First-principles data

formula	symmetry	theory	D_calc [g cm⁻³]	energy above the lowest-energy combination of other phases [meV per atom]	cohesive energy (E_coh) [eV atom⁻¹]	DOS at E_F [per eV per atom]
SnSi6	P-3m1, No. 164	r2SCAN	3.19	47	4.42	0.08